BaSr2Au6 [P6/mmm] was studied in r2SCAN meta-GGA, where its bulk resistivity times mean free path along the axis where the product is largest equals 33.5 ×10⁻¹⁶ Ω m².